{"formula": "orthorhombic LaTaO4", "xc": "PET-MAD corrected by r2SCAN, by thermodynamic integration", "heat of fusion by a potential corrected by DFT [kJ/mol]": 78.0, "change of volume on melting by a potential corrected by DFT [%]": 9.5, "melting point [K]": 1859}